diamond-cubic Ge in Fd-3m was studied in GFN1-xTB (tight binding), where its conventional cell volume equals 195.0 Å³ and its number of atoms in the cell equals 8. tetragonal Cu3In in I4/mmm, No. 139 was studied in DFT-PBEsol, where its cell volume V (Z = 2) equals 108.9 Å³. Y2Sn3Sb in I41/amd was studied in DFT (r2SCAN), where its unit cell volume equals 640.8 Å³, its number of formula units Z equals 4 and its volume per atom equals 26.70 Å³. orthorhombic CoNbRu in Imma, No. 74 was studied in DFT-PBEsol, where its cell volume V equals 164.6 Å³ and its number of formula units Z equals 4. Within DFT (r2SCAN), α-cesium molybdate in Pnma, No. 62 is found to have a unit cell volume (28 atoms) of 649.3 Å³. tetragonal AgSTl in P4/nmm, No. 129 was studied in r2SCAN+rVV10, where its cell volume V equals 139.0 Å³ and its number of atoms in the cell equals 6. Within LDA+U, hexagonal AuCuGa2O4 in P-6m2, No. 187 is found to have a unit cell volume (Z = 1) of 89.19 Å³. Within HISS, tetragonal Co2FeGa in P4/mmm, No. 123 is found to have a volume of the unit cell (4 atoms) of 49.06 Å³. cubic AsRhSr in P213, No. 198 was studied in DFT (r2SCAN), where its cell volume (12 atoms) equals 278.3 Å³. Within DFT (r2SCAN), cubic LaMn6Te8 in Fm-3m, No. 225 is found to have a volume of the conventional unit cell of 1625 Å³ and a number of formula units Z of 4. Zn5S4Se in I-4 was studied in hybrid DFT (HSE06), where its volume of the conventional unit cell (20 atoms) equals 411.4 Å³ and its volume per atom equals 20.57 Å³. Within rev-vdW-DF2, trigonal B2NSb in P3m1, No. 156 is found to have a cell volume V of 109.4 Å³ and a number of formula units Z of 2.